Calculated properties

Crystal, Case, Method, Total (electronic + ionic) dielectric constant passed to AMSET, Effective polar-mode energy E_po [meV]
CdI2-type silicon disulfide, "temperature: 300, bands: hse06, carriers: holes, doping: 19", phonons at Γ and the response to a field (r2SCAN+rVV10), 10.7, 62